Rb2CrF6 [I4/mmm]
functional: r2SCAN
remark: the magnetic order is undecided
largest atomic magnetic moment: 1.60 μ_B
μ_0M: 0.15 T
energy gain of the FM state over the most stable alternative spin configuration: -1 meV per magnetic atom